| formula | space group | method | result |
|---|---|---|---|
| GaScO3 | R32 | PBEsol | cell volume (hexagonal axes) 320.4 Å³; number of atoms in the cell 30; volume per atom 10.68 Å³ |
| YScTe3Se | P-1 | r2SCAN | volume of the conventional unit cell 355.8 Å³; number of formula units Z 2 |
| La$_{5}$Ga$_{4}$ | #12 | PBEsol | unit cell volume (Z = 2) 481.2 Å³; volume per atom 26.73 Å³ |
| Ho$_{2}$O$_{2}$Te (holmium oxide telluride) | #139 | r2SCAN | cell volume V (Z = 2) 187.3 Å³; volume per atom 18.73 Å³ |
| BaZnSe$_{2}$ | #62 | PET-MAD-S 1.6 (machine-learned potential) | unit cell volume 469.8 Å³; number of atoms in the cell 16 |
| IrCr$_{2}$SbO$_{8}$ | #65 | PBEsol | volume of the unit cell 248.5 Å³; number of atoms in the cell 24; volume per atom 10.35 Å³ |
| HfTaW | Imma | r2SCAN | conventional cell volume (Z = 4) 227.4 Å³ |
| MnInAl$_{2}$ | #129 | r2SCAN | cell volume 702.0 Å³; number of atoms in the cell 40 |
| GeSi$_{3}$O$_{8}$ | #5 | PBE | unit cell volume 368.8 Å³; number of formula units Z 2 |
| Pd$_{5}$In | #12 | PBEsol | cell volume V 182.8 Å³; number of atoms in the cell 12 |
| RuCo$_{4}$Ni$_{3}$ | #25 | PBEsol | unit cell volume 86.00 Å³; number of formula units Z 1; volume per atom 10.75 Å³ |
| AlSi$_{12}$C$_{12}$NH | #164 | r2SCAN+rVV10 | unit cell volume 556.2 Å³; number of atoms in the cell 54 |
| MgAg$_{2}$Ga | #225 | PBE | unit cell volume 282.4 Å³; number of formula units Z 4 |
| PtBiS | P213 | r2SCAN | cell volume V (Z = 4) 256.7 Å³ |
| Yb2Fe3O7 | P63/mmc | r2SCAN | cell volume V 293.5 Å³; number of formula units Z 2 |
| CoPdO$_{3}$ | #161 | r2SCAN | volume of the unit cell (hexagonal axes, 30 atoms) 296.4 Å³ |